Calculated properties

C3H4BN2Cl3 (P-1), oxygen atom occupying a chlorine lattice site, crystallographic site 2i, (x, y, z) = (0.26, 0.25, 0.94) by r2SCAN+rVV10 with HSE06 band edges -> ε(+/0) − Ev 0.70 eV, Ec − ε(+/0) 4.99 eV, ε(0/-) − Ev 1.33 eV, Ec − ε(0/-) 4.36 eV
IrSSi (P21/c), missing sulfur atom by HSE06 -> ε(2+/+) − Ev 0.51 eV, Ec − ε(2+/+) 1.30 eV, ε(+/0) − Ev 0.68 eV, Ec − ε(+/0) 1.13 eV, ε(0/-) − Ev 1.40 eV, Ec − ε(0/-) 0.42 eV
Ba4O19Sb6 (I23), fluorine atom occupying an oxygen lattice site, 2a (0, 0, 0) by HSE06 (remark: further charges may be stable) -> ε(+/0) − Ev 2.73 eV, Ec − ε(+/0) 0.05 eV
As2Ba2Mg (Cmc21), lanthanum atom occupying a barium lattice site, 4a (0, 0.04, 0) by DD-RSH-CAM -> ε(+/0) − Ev 1.57 eV, Ec − ε(+/0) 0.02 eV
CoP3 (Im-3), Si on P's site by HSE06 -> ε(0/-) − Ev 0.00 eV, Ec − ε(0/-) 0.19 eV
spinel Er2MgSe4, magnesium-on-erbium antisite defect by DD-RSH-CAM (remark: further charges may be stable; 4f levels left out) -> ε(0/-) − Ev 0.40 eV, Ec − ε(0/-) 2.23 eV
Mg2O4Si (P-3m1), nitrogen atom occupying an oxygen lattice site, Wyckoff 2d, x = 1/3, y = 2/3, z = 0.73 by r2SCAN with HSE06 band edges -> ε(0/-) − Ev 2.77 eV, Ec − ε(0/-) 3.89 eV
CaO2 (C2/c), O vacancy by HSE06 -> ε(0/2-) − Ev 2.51 eV, Ec − ε(0/2-) 2.66 eV
CuGeLa3S7 (P63), missing sulfur atom, multiplicity 6, Wyckoff letter c, fractional position 0.11, 0.59, 0.73 by HSE06 (remark: further charges may be stable) -> ε(2+/0) − Ev 0.90 eV, Ec − ε(2+/0) 1.81 eV
InGaZnO4 glass, Ni at the In position (NiIn), averaged over sites by HSE06 (remark: this method failed its lab check; a learned potential made the glass) -> ε(0/-) − Ev 1.36 eV, Ec − ε(0/-) 1.33 eV
ordered Mg0.5Cd0.5SiAs2 (I-4), hydrogen at an interstitial site by r2SCAN with HSE06 band edges -> ε(+/-) − Ev 1.00 eV, Ec − ε(+/-) 0.88 eV
Mg3ZnO4 (Cm), F on O's site, site 2a at 0.3 0 0.3 by r2SCAN with HSE06 band edges (remark: further charges may be stable) -> ε(+/0) − Ev 4.21 eV, Ec − ε(+/0) 0.11 eV
C6H11N3 (C2/c), H vacancy, site 8f at 0.25 0.42 0.23 by r2SCAN+rVV10 with HSE06 band edges -> ε(+/0) − Ev 2.08 eV, Ec − ε(+/0) 3.29 eV, ε(0/-) − Ev 4.23 eV, Ec − ε(0/-) 1.14 eV
O12Y4Zr3 (P-1), cobalt atom occupying a zirconium lattice site, 1a (0, 0, 0) by r2SCAN with HSE06 band edges -> ε(0/-) − Ev 2.04 eV, Ec − ε(0/-) 3.79 eV
chalcopyrite CdGeAs2 (I-42d), C on As's site by HSE06 -> ε(0/-) − Ev 0.01 eV, Ec − ε(0/-) 0.51 eV
X2-O5SiY2 (C2/c), hydrogen at an interstitial site by r2SCAN with HSE06 band edges -> ε(+/-) − Ev 4.18 eV, Ec − ε(+/-) 2.33 eV